compound	space group	case	theory	remark	result	observed
Cd4Zn2Se5Te	P3m1	pressure: 1.5 GPa	PBEsol	-	minimum optical phonon frequency ω_min at the Γ point (imaginary modes negative) 20.21 cm-1	-
MnFe2Co3	P4/mmm	+1.2% (110) biaxial strain	PBEsol	-	minimum optical phonon frequency ω_min at the Γ point (imaginary modes negative) 146.0 cm-1	-
CsNa2InCl6	R3	-	HSE06	-	minimum optical phonon frequency ω_min at the Γ point (imaginary modes negative) 29.10 cm-1	-
VTiS3Se	P3m1	-	rVV10	-	minimum optical phonon frequency ω_min at the Γ point (imaginary modes negative) 35.32 cm-1	-
wurtzite cadmium sulfide	-	-1.5% axial strain in the [1-100] direction	r2SCAN	-	minimum optical phonon frequency ω_min at the Γ point (imaginary modes negative) 40.83 cm-1; average lattice thermal conductivity at 300 K 13.93 W/m-K; lattice contribution to the thermal conductivity normal to the c axis at 300 K 13.65 W/m-K; lattice thermal conductivity in the c direction at 300 K 14.49 W/m-K; mean phonon thermal conductivity κph at 300 K, excluding phonon-isotope scattering 14.67 W/m-K	unstrained CdS (P63mc): thermal conductivity = 20 W/(m K) (300 K, approximate), thermal conductivity = 20 W/(m K) (along c, 300 K); unstrained CdS (greenockite, P63mc): thermal conductivity = 14 W/(m K) (in the basal plane)
NiCu2	P-3m1	+0.75% axial strain in the [11-20] direction	CHGNet 0.3.0 (machine-learned potential)	-	minimum optical phonon frequency ω_min at the Γ point (imaginary modes negative) 77.05 cm-1	-
HfCoZn	Cmcm	uniaxial [100] strain of +1.5%, laterally clamped	PBEsol	-	minimum optical phonon frequency ω_min at the Γ point (imaginary modes negative) 116.1 cm-1	-
Ca2MgO3	Immm	pressure: 1.5 GPa	r2SCAN+D4	-	minimum optical phonon frequency ω_min at the Γ point (imaginary modes negative) 56.16 cm-1; mean high-frequency relative permittivity 3.441; n_avg (long-wavelength limit, mean over directions) 1.855	-
MnCoNi10	C2/m	-	MACE-MPA-0 (machine-learned potential)	-	minimum optical phonon frequency ω_min at the Γ point (imaginary modes negative) 127.8 cm-1	-
BeAu2I3Br	Cm	-	PBEsol	-	minimum optical phonon frequency ω_min at the Γ point (imaginary modes negative) 16.54 cm-1	-
AgCuGa2O4	P-6m2	-1.2% (0001) biaxial strain	PET-OMat-S (machine-learned potential)	-	minimum optical phonon frequency ω_min at the Γ point (imaginary modes negative) 42.29 cm-1	-
Na3ZnF6	R3	using the Na3HgF6 cell parameters	PBEsol	-	minimum optical phonon frequency ω_min at the Γ point (imaginary modes negative) 98.05 cm-1	-
Ti3C2N	P-3m1	+1.6% axial strain in the [1-100] direction	r2SCAN	-	minimum optical phonon frequency ω_min at the Γ point (imaginary modes negative) 175.2 cm-1	-
InGa2AuAs4	Pmm2	-	r2SCAN	-	minimum optical phonon frequency ω_min at the Γ point (imaginary modes negative) 40.41 cm-1	-
Y4LiZn	P4/mmm	-	r2SCAN	-	minimum optical phonon frequency ω_min at the Γ point (imaginary modes negative) 70.26 cm-1	-
SrAgO2	C2/m	+1.2% axial strain in the [001] direction	r2SCAN+D3(BJ)	-	minimum optical phonon frequency ω_min at the Γ point (imaginary modes negative) 61.77 cm-1	-
VMoPd	P4/nmm	-	r2SCAN	-	minimum optical phonon frequency ω_min at the Γ point (imaginary modes negative) 98.56 cm-1	-
InGa4P4Sb	R3m	+2.25% shear strain between [11-20] and [1-100]	r2SCAN	-	minimum optical phonon frequency ω_min at the Γ point (imaginary modes negative) 39.39 cm-1	-
wurtzite beryllium oxide	-	+2% (10-10) biaxial strain	PBEsol	-	minimum optical phonon frequency ω_min at the Γ point (imaginary modes negative) 315.6 cm-1; mean high-frequency relative permittivity 3.136; n_avg (long-wavelength limit, mean over directions) 1.771	unstrained BeO (alpha, P63mc): electronic permittivity = 3 (300 K, approximate); unstrained BeO (hexagonal, P63mc): refractive index = 1.72 (at 589 nm)
YMnPb	P63/mmc	-	MACE-MPA-0 (machine-learned potential)	-	minimum optical phonon frequency ω_min at the Γ point (imaginary modes negative) 53.56 cm-1	-
cubic spinel cadmium indate	-	+2.4% biaxial (111) strain at constant perpendicular cell length	MACE-MPA-0 (machine-learned potential)	-	minimum optical phonon frequency ω_min at the Γ point (imaginary modes negative) 77.22 cm-1	-
Ti2WRh	P4/mmm	-	PET-OMat-S (machine-learned potential)	-	minimum optical phonon frequency ω_min at the Γ point (imaginary modes negative) 129.3 cm-1	-
Cu2STe	P-4m2	-	PET-OMat-S (machine-learned potential)	-	minimum optical phonon frequency ω_min at the Γ point (imaginary modes negative) 73.67 cm-1	-
CoNiCu2	P-6m2	-	SevenNet-l3i5 (machine-learned potential)	-	minimum optical phonon frequency ω_min at the Γ point (imaginary modes negative) 41.56 cm-1	-
Li2TlAsO4	I-42m	-	r2SCAN	-	minimum optical phonon frequency ω_min at the Γ point (imaginary modes negative) 66.64 cm-1; mean high-frequency relative permittivity 3.749; n_avg (long-wavelength limit, mean over directions) 1.936; extraordinary minus ordinary refractive index -0.018	-
YScAl2N4	P4mm	-	LC-ωPBE	-	minimum optical phonon frequency ω_min at the Γ point (imaginary modes negative) -225.2 cm-1	-
LaYCo	Immm	at 8 GPa	PBEsol	-	minimum optical phonon frequency ω_min at the Γ point (imaginary modes negative) 66.24 cm-1	-
Rh5Ni	P4/mmm	-	HSE06	-	minimum optical phonon frequency ω_min at the Γ point (imaginary modes negative) 98.59 cm-1	-
L12 Au3Ni	-	-	HSE06	-	minimum optical phonon frequency ω_min at the Γ point (imaginary modes negative) 88.90 cm-1	-
Ni7Au	Fm-3m	-	MACE-MPA-0 (machine-learned potential)	-	minimum optical phonon frequency ω_min at the Γ point (imaginary modes negative) 93.84 cm-1	-
Y2PdN2	I4/mmm	-	MACE-MPA-0 (machine-learned potential)	-	minimum optical phonon frequency ω_min at the Γ point (imaginary modes negative) 106.6 cm-1	-
CoPd2Ni	P4/mmm	-	HSE06	doubtful: it relaxed to a cell whose proportions differ from the given one's by over 8%	minimum optical phonon frequency ω_min at the Γ point (imaginary modes negative) 113.6 cm-1	-